Simulation summary

When tetragonal SrPdCuSb2 (space group No. 119) is calculated with r2SCAN, the wavelength of the reflectance dip is 560 nm and the R_min at the reflectivity dip is 44 %. We ran r2SCAN on Pu2C3-type Yb2C3 and found that its wavelength of the reflectance dip is 740 nm and its R_min at the reflectivity dip is 48 %. When rhombohedral ZrAg2Zn9 (space group No. 166) is calculated with r2SCAN, the wavelength of the reflectance dip is 520 nm and the R_min at the reflectivity dip is 54 %. We ran r2SCAN+rVV10 on Y2ZrTe4 (space group C2/m) and found that its wavelength of the reflectance dip is 540 nm and its R_min at the reflectivity dip is 30 %. We ran r2SCAN+rVV10 on tetragonal Ca2LaMgN (space group No. 123) and found that its wavelength of the reflectance dip is 740 nm and its R_min at the reflectivity dip is 28 %. When Heusler Pd2TiAl is calculated with r2SCAN, the wavelength of the reflectance dip is 420 nm and the R_min at the reflectivity dip is 33 %. When LaPdAl4Ge2 (space group R-3m) is calculated with r2SCAN, the wavelength of the reflectance dip is 390 nm and the R_min at the reflectivity dip is 42 %. We ran r2SCAN on orthorhombic Sc3RhGaAl2Sn2 (space group No. 38) and found that its wavelength of the reflectance dip is 570 nm and its R_min at the reflectivity dip is 45 %. We ran r2SCAN on Y2MnAgC (space group P4/mmm) and found that its wavelength of the reflectance dip is 620 nm and its R_min at the reflectivity dip is 37 %. When tetragonal Sc5RhAu4 (space group No. 123) is calculated with r2SCAN, the wavelength of the reflectance dip is 480 nm and the R_min at the reflectivity dip is 24 %. When monoclinic Ra3In2Bi4 (space group No. 12) is calculated with r2SCAN+rVV10, the wavelength of the reflectance dip is 640 nm and the R_min at the reflectivity dip is 40 %. When cubic HfCuAgZn (space group No. 216) is calculated with r2SCAN, the wavelength of the reflectance dip is 450 nm and the R_min at the reflectivity dip is 36 %.